First-principles data

Formula, Space group, System, Method, Result
Ba2YAg5S6, C2/m, -, r²SCAN, electronic permittivity 6.46; ionic permittivity 7.96; refractive index 2.54; birefringence 0.098; reflectance below the gap 0.189; electronic polarisability 50.2 Å³ per formula unit
ZnCa₂AsN, No. 11, -, r²SCAN, electron Frohlich coupling 1.22; electron polaron binding 51 meV; electron polaron mass 1.1 m_e; hole Frohlich coupling 0.830; hole polaron binding 34 meV; hole polaron mass 0.32 m_e
CN₂OS₂, No. 19, pressure: 4 GPa, PBEsol+D3, volume 13 Å³/atom
SrTe, P63/mmc, "(11-20) surface, 11.5 Å film", HSE, surface energy 0.6 J/m2
Pd₂Sc₇Te₂, No. 44, using the Sc₇Ni₂Te₂ cell parameters, optPBE-vdW, density of states within about 0.4 eV of the Fermi level 0.966 states/eV per atom
Ba₃InB₃O₉, No. 148, -, r²SCAN, field gradient Vzz (Ba) -8.86 ×10²¹ V/m²; field gradient's asymmetry (Ba) 0.51; quadrupole coupling size (Ba) 50.6 MHz; highest NQR line (Ba) 26.4 MHz; field gradient Vzz (B) 2.68 ×10²¹ V/m²; field gradient's asymmetry (B) 0.16
Cu₃PdBa₂Sb₄, No. 115, -, r²SCAN, field gradient Vzz (Ba) -1.79 ×10²¹ V/m²; field gradient's asymmetry (Ba) 0.40; quadrupole coupling size (Ba) 10.2 MHz; highest NQR line (Ba) 5.23 MHz; field gradient Vzz (Pd) 1.03 ×10²¹ V/m²; field gradient's asymmetry (Pd) 0.00
MnSrTl₂Cl₆, No. 148, -, r²SCAN+U+rVV10, theoretical least direct gap 4.33 eV; theoretical band gap with spin-orbit coupling 3.98 eV
CuOs2F12, P-1, -, r²SCAN+rVV10, energy above hull 0.0 meV/atom; cohesive energy 4.10 eV/atom; density 5.91 g/cm³; formation energy with spin-orbit coupling -1.971 eV/atom
Be₂MgSe₃, No. 9, -, r²SCAN, mean on site force constant (Mg) 112 N/m; mean on site force constant (Be) 108 N/m; mean on site force constant (Se) 146 N/m
AgTbAs₂, No. 62, -, r²SCAN, states at the Fermi level per eV per atom of its element (Tb 5d) 0.085; states at the Fermi level per eV per atom of its element (Ag 4d) 0.031; states at the Fermi level per eV per atom of its element (As 4s) 0.012; states at the Fermi level per eV per atom of its element (As 4p) 0.15
HgKCl₃, No. 12, -, r²SCAN+rVV10, electron mass (at 7° from [10−1]) 0.43 m_e; electron mass (along b) 0.59 m_e; electron mass (at 24° from the normal to the ab plane) 0.74 m_e